an amorphous solid of 9.2% Na2O, 10.9% K2O, 12.3% BaO, 8.1% Al2O3, 2.4% SiO2, 57.2% P2O5 by moles / r2SCAN+rVV10 (remark: a learned potential made the glass) / vibrational entropy at 300 K 2.15 k_B per atom / zero-point energy 95.0 meV/atom
Ti6Sn2C (P-3m1) / r2SCAN / energy above hull 7 meV/atom / cohesive energy 5.23 eV/atom / states at Fermi level 0.57 per eV per atom / unenhanced Sommerfeld coefficient 12.15 mJ/(mol K²) / density 6.01 g/cm³ / formation energy with spin-orbit coupling -0.540 eV/atom
NbW3S8 (Pmm2) / r2SCAN+rVV10 / energy above hull 12 meV/atom / cohesive energy 5.70 eV/atom / states at Fermi level 0.21 per eV per atom / unenhanced Sommerfeld coefficient 5.9 mJ/(mol K²) / density 6.78 g/cm³ / formation energy with spin-orbit coupling -0.965 eV/atom
Pd2Si (palladium silicide) (I4/mmm) / r2SCAN / energy above hull 61 meV/atom / cohesive energy 4.91 eV/atom / states at Fermi level 0.36 per eV per atom / unenhanced Sommerfeld coefficient 2.52 mJ/(mol K²) / density 8.71 g/cm³ [experimental value: Pd2Si (P-62m): Sommerfeld coefficient 1.659 mJ/(mol K²) (low-temperature specific heat), density 9.59 g/cm³]
Cs3NaPu2Br9 (P-3m1) / r2SCAN+rVV10 / energy above hull 0.0 meV/atom / cohesive energy 3.60 eV/atom / states at Fermi level 0.41 per eV per atom / unenhanced Sommerfeld coefficient 14.4 mJ/(mol K²) / density 4.76 g/cm³ / formation energy with spin-orbit coupling -1.951 eV/atom
Sr2Zn3 (Cmce) / r2SCAN / energy above hull 28 meV/atom / cohesive energy 1.80 eV/atom / states at Fermi level 0.54 per eV per atom / unenhanced Sommerfeld coefficient 6.30 mJ/(mol K²) / density 4.76 g/cm³
MgIn6Ga8 (R-3) / r2SCAN / cohesive energy 2.55 eV/atom / states at Fermi level 0.43 per eV per atom / unenhanced Sommerfeld coefficient 15.3 mJ/(mol K²) / density 6.47 g/cm³
HfSn2NbS8 (C2/m) / PBEsol+DMFT / electronic heat capacity coefficient γ 15.48 mJ/(mol K²)
Mn7Fe (Fm-3m) / r2SCAN / energy above hull 59 meV/atom / cohesive energy 3.35 eV/atom / states at Fermi level 0.68 per eV per atom / unenhanced Sommerfeld coefficient 12.80 mJ/(mol K²) / density 6.79 g/cm³
AlPSeS3 (P1) / r2SCAN / vibrational entropy (50 K) 18.0 J/(mol K) / vibrational entropy (100 K) 52.2 J/(mol K) / vibrational entropy (200 K) 112.8 J/(mol K) / vibrational entropy (298 K) 159.6 J/(mol K) / vibrational entropy (600 K) 254.4 J/(mol K) / vibrational entropy (1000 K) 328.8 J/(mol K)
CoIr3 (Cmmm) / r2SCAN / energy above hull 21 meV/atom / cohesive energy 6.50 eV/atom / states at Fermi level 0.93 per eV per atom / unenhanced Sommerfeld coefficient 8.76 mJ/(mol K²) / density 19.42 g/cm³ / formation energy with spin-orbit coupling 0.011 eV/atom
Ga2Al3As5 (Imm2) / PET-OMAD-S (machine-learned potential) / lowest optical phonon at the zone centre (negative if imaginary) 64.12 cm⁻¹ / mean linear thermal expansion coefficient at 300 K 4.116 10⁻⁶/K / mean Grüneisen parameter at 300 K 0.494 / heat capacity at constant pressure at 300 K 226.7 J/(mol K) / entropy at 298.15 K 308.4 J/(mol K)